CsAlF₄·2H₂O in C2/c, electron transport by HSE06 + spin-orbit coupling → peak thermoelectric power factor per relaxation time at 300 K 3.0 ×10¹⁰ W/(m K² s), peak thermoelectric power factor per relaxation time at 600 K 8.2 ×10¹⁰ W/(m K² s), peak thermoelectric power factor per relaxation time at 900 K 15 ×10¹⁰ W/(m K² s)
(101)-oriented δ′-dititanium nitride surface, film 7.4 angstroms in thickness by PET-MAD-S 1.6 (machine-learned potential) → E_surf 2.55 J m-2
cesium scandium iodide Cs₂ScI₅ in P4/mmm by r2SCAN (remark: doubtful) → me* 2.62 mₑ
La₆P₂TeS₃ in C2/m by HSE06 → theoretical bandgap 0.00 eV